| compound | space group | theory | lowest optical phonon at the zone centre (negative if imaginary) [cm⁻¹] | mean linear thermal expansion coefficient at 300 K [10⁻⁶/K] | mean Grüneisen parameter at 300 K | heat capacity at constant pressure at 300 K [J/(mol K)] | entropy at 298.15 K [J/(mol K)] |
|---|---|---|---|---|---|---|---|
| Ga3P2As | I-4m2 | PBEsol | 79.17 | 5.446 | 0.728 | 134.46 | 171.12 |